DFT results

## Pm-3m ZrRh3(100) on P63mc InN(10-10)
r2SCAN+rVV10 with HSE06 band edges results
remark: this method failed a lab check: a barrier's change between two metals on one substrate
n-type SBH: -0.76 eV
p-type SBH: 1.44 eV

## AuC$_{2}$SiV$_{4}$ (P$\bar{6}$m2, No. 187)
HISS results
density of states within about 0.4 eV of the Fermi energy: 0.427 states/eV per atom

## ordered CaPtAs$_{0.5}$P$_{0.5}$ (Pmc2$_{1}$, No. 26)
r²SCAN results
electronic density of states at the Fermi level N(E$_{F}$): 0.077 per eV per atom

## Cu$_{3}$NbS$_{3}$Se (R3m, No. 160), holes in the valence band
r2SCAN + SOC results
(S²σ/τ)_max at T = 300 K: 14 ×10¹⁰ W/(m K² s)
(S²σ/τ)_max at T = 600 K: 36 ×10¹⁰ W/(m K² s)
(S²σ/τ)_max at T = 900 K: 52 ×10¹⁰ W/(m K² s)

## InSrY (P4/nmm, No. 129)
r²SCAN results
remark: metallic, and in good metals electrons carry most of the heat
ratio of bulk modulus to shear modulus: 2.10
longitudinal sound velocity: 3.41 km s⁻¹
v$_{t}$: 1.84 km s⁻¹
Debye sound velocity v$_{D}$: 2.06 km s⁻¹
Debye characteristic temperature: 185 K
glass limit of κ$_{lat}$: 0.36 W m-1 K-1

## Co$_{4}$Fe$_{3}$ (Cm, No. 8)
r²SCAN results
magnetization M: 2.29 μB per atom

## Cr$_{2}$O$_{6}$ScV (R3, No. 146)
PBEsol+DMFT results
highest long-lived on-site d-electron moment in the paramagnetic (PM) phase: 2.890 Bohr magnetons
largest instantaneous d-shell magnetic moment: 3.035 Bohr magnetons

## BLi (P6$_{3}$/mmc, No. 194)
r²SCAN results
optical reflectivity R at 450 nm: 35 %
optical reflectivity R at 550 nm: 37 %
optical reflectivity R at 633 nm: 48 %
optical reflectivity R at 650 nm: 50 %

## Cu2O (Pn-3m), Cr migration by the interstitial mechanism, cuprite, charge +1, unpaired electrons: 5
HSE06 results
remark: The search reached its limit of time before it had tried every likely hop, so a lower path is likelier than usual; In HSE06, in the smaller cell, the end of a hop relaxed to below the form that HSE06's barrier counts from, so that barrier may be too low by about 0.2 eV
barrier to long-range migration in three dimensions: 0.59 eV

## ordered InSe$_{0.5}$S$_{0.5}$(110) slab (Pmn2$_{1}$, No. 31), 7.6 Å thick layer
HISS+SOC results
surface electron affinity (EA): 4.60 eV

## S$_{2}$Sn (Fd$\bar{3}$m, No. 227)
CHGNet 0.3.0 (machine-learned potential) results
mean atomic volume: 24.8 Å3/atom

## MgMnO$_{6}$V$_{2}$ (C2/c, No. 15)
r2SCAN+U results
electron band mass: 7.90 m_0